Computed values

Compound & Space group & Case & Theory & Result & observed \\
\hline
InCu3S6 & No. 65 & - & PBEsol+DMFT & Sommerfeld constant 11.00 mJ/(mol K²) & - \\
Al3Ga4ZnSr2 & No. 115 & - & DFT (r2SCAN) & E above hull 31 meV/atom; cohesive energy 3.13 eV/atom; density of states at the Fermi level 0.20 per eV per atom; band-structure Sommerfeld coefficient γ_band 4.8 mJ/(mol K²); calculated density 4.76 g/cc & - \\
SnRh5Sc2Si2 & No. 127 & - & DFT (r2SCAN) & E above hull 21 meV/atom; cohesive energy 5.78 eV/atom; density of states at the Fermi level 0.40 per eV per atom; band-structure Sommerfeld coefficient γ_band 9.4 mJ/(mol K²); calculated density 8.31 g/cc; heat of formation with spin-orbit effects included -0.988 eV/atom & - \\
PdNdP & No. 194 & - & DFT (r2SCAN) & E above hull 0.0 meV/atom; density of states at the Fermi level 0.30 per eV per atom; band-structure Sommerfeld coefficient γ_band 2.10 mJ/(mol K²); calculated density 7.72 g/cc & - \\
V3Ni & Pm-3n & - & PBEsol+DMFT at 600 K with a fixed double counting & magnetic-ion share of the DMFT DOS at the gap edge where that share is smaller (0 if gapless or if a wide band sets the gap) 0.00 %; electronic heat capacity coefficient by DMFT 17.84 mJ/(mol K²) & - \\
rutile-type SiO2 & - & - & DFT (PBEsol) & S(298.15 K) 25.263 J/(mol K) & standard entropy 6.13 cal/(mol K) (stishovite, 298 K) \\
Co6BSiGe & No. 174 & - & PBEsol+DMFT & Sommerfeld constant 60.246 mJ/(mol K²) & - \\
In4Se & No. 87 & - & r²SCAN+rVV10 & E above hull 115 meV/atom; cohesive energy 2.80 eV/atom; density of states at the Fermi level 0.38 per eV per atom; band-structure Sommerfeld coefficient γ_band 4.45 mJ/(mol K²); calculated density 7.03 g/cc & - \\
Ga2Si2O7 & No. 15 & element: O & harmonic phonons in HSE06 (as a correction to r²SCAN's) & first phononic band gap edge ratio ω_top/ω_bottom from HSE06 (1 when there is no gap) 1.06; harmonic ZPVE at the HSE06 level 91.0 meV/atom; HSE06 vibrational entropy S_vib at 298 K 163 J/(mol K); HSE06 harmonic constant-volume heat capacity CV at 298 K 178 J/(mol K); phonon band centre ωav of O at the HSE06 level 528 cm-1; HSE06 mean force constant of O 348 N/m & - \\
CuPt2Ta & No. 59 & - & DFT (r2SCAN) & E above hull 0.0 meV/atom; cohesive energy 6.45 eV/atom; density of states at the Fermi level 0.36 per eV per atom; band-structure Sommerfeld coefficient γ_band 3.36 mJ/(mol K²); calculated density 17.8 g/cc; heat of formation with spin-orbit effects included -0.634 eV/atom & - \\
La3SrSb3 & No. 198 & - & r²SCAN+rVV10 & E above hull 32 meV/atom; cohesive energy 4.60 eV/atom; density of states at the Fermi level 0.65 per eV per atom; band-structure Sommerfeld coefficient γ_band 10.64 mJ/(mol K²); calculated density 6.22 g/cc; heat of formation with spin-orbit effects included -1.317 eV/atom & - \\
Zn3CaRb2F12 & No. 166 & - & DFT (r2SCAN) & E above hull 31 meV/atom; cohesive energy 3.72 eV/atom; density of states at the Fermi level 0.26 per eV per atom; band-structure Sommerfeld coefficient γ_band 11.0 mJ/(mol K²); calculated density 3.82 g/cc & - \\
RhNiMg2P2 & No. 72 & - & DFT (r2SCAN) & E above hull 99 meV/atom; cohesive energy 4.04 eV/atom; density of states at the Fermi level 0.48 per eV per atom; band-structure Sommerfeld coefficient γ_band 6.78 mJ/(mol K²); calculated density 5.09 g/cc & - \\
Pu3SrBr8 & No. 166 & - & r²SCAN+rVV10 & E above hull 60 meV/atom; cohesive energy 3.98 eV/atom; density of states at the Fermi level 0.11 per eV per atom; band-structure Sommerfeld coefficient γ_band 3.2 mJ/(mol K²); calculated density 5.86 g/cc; heat of formation with spin-orbit effects included -1.823 eV/atom & - \\
SnRh4Y & No. 216 & - & DFT (r2SCAN) & E above hull 92 meV/atom; cohesive energy 5.35 eV/atom; density of states at the Fermi level 0.78 per eV per atom; band-structure Sommerfeld coefficient γ_band 11.10 mJ/(mol K²); calculated density 10.08 g/cc; heat of formation with spin-orbit effects included -0.488 eV/atom & - \\
SnGaCo4Mn2 & No. 166 & - & DFT (r2SCAN) & E above hull 15 meV/atom; cohesive energy 4.10 eV/atom; density of states at the Fermi level 0.54 per eV per atom; band-structure Sommerfeld coefficient γ_band 10.08 mJ/(mol K²); calculated density 8.99 g/cc; heat of formation with spin-orbit effects included -0.163 eV/atom & - \\
Cu2Ca5 & No. 15 & - & DFT (r2SCAN) & E above hull 33 meV/atom; cohesive energy 2.64 eV/atom; density of states at the Fermi level 0.82 per eV per atom; band-structure Sommerfeld coefficient γ_band 13.51 mJ/(mol K²); calculated density 2.49 g/cc & - \\
FeOF & No. 84 & - & r²SCAN+U & phonon entropy at 50 K 2.1 J/(mol K); phonon entropy at 100 K 11.4 J/(mol K); phonon entropy at 200 K 36.0 J/(mol K); phonon entropy at 298 K 57.6 J/(mol K); phonon entropy at 600 K 103.5 J/(mol K); phonon entropy at 1000 K 140.1 J/(mol K) & - \\
AlAu2U & No. 62 & - & DFT (r2SCAN) & E above hull 44 meV/atom; cohesive energy 4.45 eV/atom; density of states at the Fermi level 0.66 per eV per atom; band-structure Sommerfeld coefficient γ_band 6.24 mJ/(mol K²); calculated density 13.24 g/cc; heat of formation with spin-orbit effects included -0.491 eV/atom & Sommerfeld coefficient 102 mJ/(mol K²) (YPd2Si type, low-temperature C/T, lowest T or extrapolated to 0 K) \\
InRh5Mg4 & No. 123 & - & DFT (r2SCAN) & E above hull 19 meV/atom; cohesive energy 4.15 eV/atom; density of states at the Fermi level 0.41 per eV per atom; band-structure Sommerfeld coefficient γ_band 9.8 mJ/(mol K²); calculated density 7.98 g/cc & - \\
Sn2AgMgBa & No. 119 & - & DFT (r2SCAN) & E above hull 0.0 meV/atom; cohesive energy 3.14 eV/atom; density of states at the Fermi level 0.25 per eV per atom; band-structure Sommerfeld coefficient γ_band 3.00 mJ/(mol K²); calculated density 6.01 g/cc; heat of formation with spin-orbit effects included -0.518 eV/atom & - \\
Fe2B & No. 70 & - & DFT (r2SCAN) & E above hull 6 meV/atom; cohesive energy 5.41 eV/atom; density of states at the Fermi level 0.53 per eV per atom; band-structure Sommerfeld coefficient γ_band 3.75 mJ/(mol K²); calculated density 7.39 g/cc & Fe2B (I4/mcm): Sommerfeld coefficient 10.641 mJ/(mol K²), density 7.43 g/cm³ \\
Co2P & No. 6 & - & DFT (r2SCAN) & E above hull 59 meV/atom; cohesive energy 4.68 eV/atom; density of states at the Fermi level 0.16 per eV per atom; band-structure Sommerfeld coefficient γ_band 1.17 mJ/(mol K²); calculated density 7.77 g/cc & Co2P (Pnma): density 7.55 g/cm³ (X-ray) \\
Al8Cu4Ca & No. 139 & - & DFT (r2SCAN) & E above hull 0.0 meV/atom; cohesive energy 3.86 eV/atom; density of states at the Fermi level 0.20 per eV per atom; band-structure Sommerfeld coefficient γ_band 6.1 mJ/(mol K²); calculated density 4.32 g/cc & - \\
V2PtSe6 & No. 12 & isolated sheet, 2-layer-thick film & PBEsol+DMFT & Sommerfeld constant 35.820 mJ/(mol K²) & - \\
ErSCl & No. 59 & - & r²SCAN+rVV10 & phonon entropy at 50 K 14.1 J/(mol K); phonon entropy at 100 K 37.5 J/(mol K); phonon entropy at 200 K 76.2 J/(mol K); phonon entropy at 298 K 103.2 J/(mol K); phonon entropy at 600 K 153.3 J/(mol K); phonon entropy at 1000 K 191.1 J/(mol K) & - \\
Ni3La4Ge12 & No. 25 & - & DFT (r2SCAN) & E above hull 37 meV/atom; cohesive energy 4.61 eV/atom; density of states at the Fermi level 0.29 per eV per atom; band-structure Sommerfeld coefficient γ_band 12.9 mJ/(mol K²); calculated density 6.92 g/cc & - \\
Ni3Au2Ga8 & Cmmm & - & DFT (r2SCAN) & E above hull 73 meV/atom; cohesive energy 3.62 eV/atom; density of states at the Fermi level 0.34 per eV per atom; band-structure Sommerfeld coefficient γ_band 10.3 mJ/(mol K²); calculated density 9.22 g/cc; heat of formation with spin-orbit effects included -0.278 eV/atom & - \\
KBiGeS4 & P21/c & - & r²SCAN+rVV10 & constant-volume heat capacity (Cv, 50 K) 60.2 J/(mol K); constant-volume heat capacity (Cv, 100 K) 107.8 J/(mol K); constant-volume heat capacity (Cv, 200 K) 147.0 J/(mol K); constant-volume heat capacity (Cv, 298 K) 160.3 J/(mol K); constant-volume heat capacity (Cv, 600 K) 170.8 J/(mol K); constant-volume heat capacity (Cv, 1000 K) 172.9 J/(mol K) & - \\
CuNOF4 & No. 2 & - & a learned potential, harmonic, at constant volume, on a structure that the potential relaxed and DFT didn't & harmonic heat capacity at 298 K by a learned potential 138.6 J/(mol K) & - \\
PdRhAs & - & slab model of the (100) surface, thickness ≈ 8 Å, indices referred to the ordered cell, Cu substituted for the outermost Rh & PBEsol+DMFT & Sommerfeld constant 5.109 mJ/(mol K²) & - \\
CrMnRh6 & P-6m2 & - & DFT (r2SCAN) & E above hull 22 meV/atom; cohesive energy 5.09 eV/atom; density of states at the Fermi level 0.99 per eV per atom; band-structure Sommerfeld coefficient γ_band 18.72 mJ/(mol K²); calculated density 11.04 g/cc & - \\